r²SCAN predicts that Cu3 Ni1 (111) (Pm$\bar{3}$m, cubic) (remark: on (111), nearest to Ni) has a kinetic barrier to dissociation of surface-bound H$_{2}$S with the r2SCAN meta-GGA of 0.23 eV, an E$_{ads}$(dissociated H$_{2}$S, adjacent fragments, r2SCAN) of -1.61 eV and a H$_{2}$S dissociation TS energy (r2SCAN) of -0.58 eV.